## intermetallic CrRuRh4 (C2/m, #12)
DFT (r2SCAN) results
volume of the unit cell (12 atoms): 163.4 Å³

## intermetallic InNi2Sn (P4/mmm, #123)
DFT (LDA) results
volume of the unit cell (4 atoms): 58.90 Å³

## hafnium zirconium nitride HfZrN2 (R-3m, #166)
DFT-PBEsol results
volume of the unit cell (hexagonal axes): 139.1 Å³
number of formula units Z: 3

## Cd2SeTe (R-3m, #166)
DFT-PBE results
volume of the unit cell (hexagonal axes): 314.9 Å³
number of formula units Z: 3

## LuBr2Cl (P1)
rVV10 results
volume of the unit cell: 251.8 Å³
number of formula units Z: 2

## FePS (P2_1/c, #14)
DFT (r2SCAN) results
volume of the unit cell (Z = 4): 157.9 Å³

## strontium gold phosphide SrAuP (P-6m2, #187)
MS-PBEl results
volume of the unit cell: 70.75 Å³
number of atoms in the cell: 3

## intermetallic NiCu3 (Pm-3m, #221)
DFT-PBEsol results
volume of the unit cell (Z = 1): 44.21 Å³

## intermetallic Nb4Ru5Al (P4/mmm, #123)
DFT (r2SCAN) results
volume of the unit cell: 153.2 Å³
number of formula units Z: 1

## intermetallic Fe3CoNi2 (Cmmm, #65)
DFT (r2SCAN) results
volume of the unit cell: 272.9 Å³
number of formula units Z: 4

## CH4N2O (P2_1/c, #14)
rVV10 results
volume of the unit cell (32 atoms): 283.5 Å³
volume per atom: 8.861 Å³

## Ba2SrIn3Sn3H3 (R3, #146)
DFT (LDA) results
volume of the unit cell (hexagonal axes): 864.7 Å³
number of formula units Z: 3

## intermetallic CaCu5 (P6/mmm, #191)
DFT (r2SCAN) results
volume of the unit cell: 88.44 Å³
number of formula units Z: 1
volume per atom: 14.74 Å³

## sodium zinc arsenate (I-4, #82)
SevenNet-0 (machine-learned potential) results
volume of the unit cell (Z = 2): 212.8 Å³
volume per atom: 15.20 Å³

## FeCo5Ga2 (I4/mmm)
DFT (r2SCAN) results
volume of the unit cell: 187.0 Å³
number of formula units Z: 2
volume per atom: 11.68 Å³

## lanthanum rhodium boride La2Rh5B4 (Fmmm, #69)
DFT (r2SCAN) results
volume of the unit cell (44 atoms): 627.4 Å³

## indium aluminum nitride In2Al3N5 (C2, #5)
DFT (r2SCAN) results
volume of the unit cell: 244.6 Å³
number of formula units Z: 2

## intermetallic Mg4Ni5Sn6 (R3m, #160)
DFT (r2SCAN) results
volume of the unit cell (hexagonal axes, Z = 3): 846.4 Å³

## ZnSbP (P3m1, #156)
DFT-PBEsol results
volume of the unit cell: 58.43 Å³
number of atoms in the cell: 3

## hafnium zirconium aluminum carbide HfZr2Al12C12 (P3m1, #156)
DFT (r2SCAN) results
volume of the unit cell (27 atoms): 318.3 Å³

## LuBrI2 (P2_1/m, #11)
DFT (r2SCAN) results
volume of the unit cell (Z = 2): 316.5 Å³
volume per atom: 39.56 Å³

## HfSi2O6 (C222, #21)
MACE-MPA-0 (machine-learned potential) results
volume of the unit cell: 307.6 Å³
number of atoms in the cell: 18

## U5Co3Ni (P3m1)
DFT (r2SCAN) results
volume of the unit cell (9 atoms): 139.3 Å³
volume per atom: 15.48 Å³

## Mg3RuC4 (Immm)
r2SCAN+D3(BJ) results
volume of the unit cell: 175.0 Å³
number of formula units Z: 2

## Ag2ZnSnOTe3 (Cm, #8)
MACE-MPA-0 (machine-learned potential) results
volume of the unit cell: 435.8 Å³
number of atoms in the cell: 16

## CdHgS2 (P-4m2)
DFT-PBE results
volume of the unit cell: 105.9 Å³
number of formula units Z: 1
volume per atom: 26.46 Å³

## intermetallic NbRh4Zn2Ga (P4/mmm, #123)
DFT (r2SCAN) results
volume of the unit cell: 111.5 Å³
number of formula units Z: 1
volume per atom: 13.94 Å³

## intermetallic Pt8NiAg (P2/m, #10)
DFT (r2SCAN) results
remark: doubtful
volume of the unit cell: 150.9 Å³
number of formula units Z: 1

## rubidium sodium cadmium fluoride Rb2NaCdF6 (Fm-3m, #225)
r2SCAN+SOC results
volume of the unit cell (Z = 4): 657.8 Å³

## thortveitite-type Mg2As2O7 (C2/m)
MACE-MPA-0 (machine-learned potential) results
volume of the unit cell (Z = 2): 272.1 Å³

## intermetallic TiNbRe2 (Fm-3m, #225)
DFT (r2SCAN) results
volume of the unit cell: 249.8 Å³
number of atoms in the cell: 16

## lanthanum gold silicide LaAuSi (I-4m2, #119)
vdW-DF2 results
volume of the unit cell: 307.3 Å³
number of formula units Z: 4